Computed values

BaCuF5 (Imma) was studied in r2SCAN meta-GGA, where its largest sphere-integrated spin magnetic moment equals 1.19 Bohr magnetons, its splitting between spin-up and spin-down bands averaged over the top 1 eV of filled states equals 0.009 eV, its mean spin-splitting energy over the first 1 eV of the unoccupied bands equals 0.010 eV and its E(best non-AM order) − E(best AM order) equals 1.2 meV per magnetic atom.